{"compound": "zinc-blende magnesium telluride", "method": "full matrix elements in PBEsol, on HSE06's bands", "electron mobility from full matrix elements [cm²/(V s)]": 150, "hole mobility from full matrix elements [cm²/(V s)]": 38}
{"compound": "K2NaPdF6", "space_group": "I4/mmm, tetragonal", "method": "r2SCAN", "volume [Å³/atom]": 15}
{"compound": "Rb2BiNpO6", "space_group": "Fm-3m, cubic", "method": "r2SCAN shifted to the HSE06 gap", "direct absorption at 589 nm [per μm]": 0.00, "efficiency of an ideal solar cell 0.5 μm thick by direct absorption [%]": 1.9}
{"compound": "Ba4PtF", "space_group": "Cmcm", "method": "r2SCAN", "field gradient Vzz (F) [×10²¹ V/m²]": -0.42, "field gradient's asymmetry (F)": 0.72}
{"compound": "ordered PbZnS1.5Te0.5", "space_group": "Amm2, orthorhombic", "system": "at 1 GPa", "method": "PBEsol", "remark": "doubtful: the gap is so narrow that the bands may be crossed or inverted", "theoretical band gap [eV]": 0.1}
{"compound": "Zr3Co2RuGa3", "space_group": "P-62m", "method": "r2SCAN", "log moment slope with log volume": 2.91, "hydrostatic bulk modulus [GPa]": 150}
{"compound": "Th3Ni4In13", "space_group": "Pm-3n, cubic", "method": "r2SCAN, for the best-conducting or the mean polarisation", "remark": "above a zero of ε1 at 0.70 eV that is too damped to count", "energy of the lowest plasmon for the best-conducting or the mean polarisation [eV]": 12.42}
{"compound": "Ca2AuN", "space_group": "R3m, rhombohedral", "method": "PET-OMAD-S (machine-learned potential)", "lowest optical phonon at the zone centre (negative if imaginary) [cm⁻¹]": 80.02}
{"compound": "Sc2AlGeC", "space_group": "P4/mmm, tetragonal", "method": "r2SCAN", "nearest neighbours (Al–C) [Å]": 1.96, "nearest neighbours (Sc–C) [Å]": 2.26, "nearest neighbours (Sc–Ge) [Å]": 2.99}
{"compound": "La2Au3Ge", "space_group": "Pmm2", "method": "r2SCAN", "interband ε2 (0.5 eV)": 58, "interband ε2 (0.75 eV)": 37, "interband ε2 (1 eV)": 30, "interband ε2 (1.25 eV)": 23, "interband ε2 (1.5 eV)": 20, "interband ε2 (2 eV)": 14}
{"compound": "CuZn5", "space_group": "Cm, monoclinic", "method": "r2SCAN", "width of hyperbolic range [eV]": 0.00, "mean interband ε2 from 800 to 2500 nm": 13}
{"compound": "Mg2VI6", "space_group": "P-31m, trigonal", "method": "LDA", "largest spin moment on one atom [μB]": 3.163}
{"compound": "MnCuFe2Pt2Ni6", "space_group": "I4mm, tetragonal", "method": "MACE-MPA-0 (machine-learned potential)", "shear modulus (Hill average) [GPa]": 78.79, "Young's modulus (Hill average) [GPa]": 207.3, "highest zone-centre vibration of the computed cell [cm⁻¹]": 250.9, "energy of mixing from MnFePtNi3 and CuFePtNi3 in the P4mm structure [meV/atom]": -21.46, "Poisson's ratio (Hill average)": 0.315, "longitudinal speed of sound in a polycrystal [km/s]": 5.181}
{"compound": "Ba3MgTiWO9", "space_group": "P63mc", "method": "r2SCAN", "energy above hull [meV/atom]": 10, "cohesive energy [eV/atom]": 6.20, "density [g/cm³]": 6.53, "formation energy with spin-orbit coupling [eV/atom]": -3.129}
{"compound": "BeZn6S4Te3", "space_group": "Cm, monoclinic", "system": "neutral Te vacancy (V_{Te}) (next to 2 Be and 2 Zn), supercell of 28 atoms", "method": "PBEsol", "theoretical widest gap near the Fermi level [eV]": 0.885, "theoretical gap between filled and empty levels [eV]": 0.885}
{"compound": "GeRuO4", "space_group": "Cmmm", "system": "temperature: 300, mass of: O, mass: 8.0", "method": "Boltzmann equation in r2SCAN, with O's mass set to 8", "remark": "without scattering by spins", "mean lattice thermal conductivity at 300 K by the Boltzmann equation in r2SCAN, with one element's mass changed [W/(m K)]": 70.95, "lattice thermal conductivity in its best direction at 300 K by the Boltzmann equation in r2SCAN, with one element's mass changed [W/(m K)]": 91.95, "lattice thermal conductivity in its worst direction at 300 K by the Boltzmann equation in r2SCAN, with one element's mass changed [W/(m K)]": 59.33, "ratio of the best direction's lattice thermal conductivity to the worst's at 300 K by the Boltzmann equation in r2SCAN, with one element's mass changed": 1.55, "mean lattice thermal conductivity with one isotope of each element at 300 K by the Boltzmann equation in r2SCAN, with one element's mass changed [W/(m K)]": 78.94, "lattice thermal conductivity along a at 300 K by the Boltzmann equation in r2SCAN, with one element's mass changed [W/(m K)]": 59.33}